First-principles data

1. monoclinic Ba6AuP2N [P21/c, #14]: r2SCAN+rVV10 Ba 5d projected DOS at the Fermi level (states/eV per Ba atom) 0.20, Au 5d projected DOS at the Fermi level (states/eV per Au atom) 0.010, P 3p projected DOS at the Fermi level (states/eV per P atom) 0.028, N 2p projected DOS at the Fermi level (states/eV per N atom) 0.057